Simulation summary

| Compound | Symmetry | Theory | Result |
|---|---|---|---|
| Pd₄PtBi₂ | C2/m, #12 | r2SCAN | cell volume (14 atoms) 264.2 Å³ |
| Sr2PdCu | R3m | MACE-MPA-0 (machine-learned potential) | cell volume (hexagonal axes, Z = 3) 395.3 Å³ |
| Na₂Be₅As₄ | Cm, #8 | PBE | cell volume 366.5 Å³; number of atoms in the cell 22 |
| RbZnBr₃ | P6₃/mmc, #194 | PBEsol | cell volume (Z = 2) 294.6 Å³ |
| Pb | Fm-3m | AM05 | cell volume (4 atoms) 124.2 Å³ |
| AcRhSiN | P4/nmm, #129 | r2SCAN | cell volume 139.0 Å³; number of atoms in the cell 8 |
| SrPb2F6 | Immm | r2SCAN+rVV10+SOC | cell volume (18 atoms) 299.9 Å³ |
| ordered MgSn₀.₅Si₀.₅As₂ | I-4, #82 | LAK | cell volume 419.9 Å³; number of atoms in the cell 16; volume per atom 26.25 Å³ |
| Ta₃ZrW₂ | P4/mmm, #123 | HSE12 | cell volume 108.0 Å³; number of formula units Z 1; volume per atom 18.01 Å³ |
| Mn₂CoPd₃ | Cmmm, #65 | PBEsol | cell volume 163.4 Å³; number of formula units Z 2 |
| ordered Ba₂Si₀.₅Ge₀.₅Te₄ | Pm, #6 | PET-OMat-S (machine-learned potential) | cell volume 550.1 Å³; number of atoms in the cell 14; volume per atom 39.29 Å³ |
| C₂I₄O₂Pt₂ | C2/c, #15 | r2SCAN+rVV10 | cell volume (40 atoms) 1126 Å³; volume per atom 28.16 Å³ |
| Sr₃SnTiO₇ | I4mm, #107 | MACE-MPA-0 (machine-learned potential) | cell volume (24 atoms) 335.8 Å³ |
| Nb₂WSi₆ | C222, #21 | r2SCAN | cell volume (18 atoms) 254.2 Å³; volume per atom 14.12 Å³ |
| ordered HgS₀.₂Se₀.₂Te₀.₆ | R3m, #160 | rev-vdW-DF2 | cell volume (hexagonal axes) 1009 Å³; number of atoms in the cell 30 |
| ordered Sc₃AsSe₀.₅S₁.₅ | C2, #5 | HSE03 | cell volume 454.3 Å³; number of atoms in the cell 24; volume per atom 18.93 Å³ |